compound  space group  case  functional  proportion of states on the magnetic ions at the poorer edge of the DMFT band gap, defined as 0 if the gap is absent or set by a broad band [%]
cubic perovskite BaNbO3  Pm-3m  j: 0.1, double counting: following, bands: pbesol, kelvin: 600  PBEsol+DMFT at 600 K with J = 0.1 eV  0.00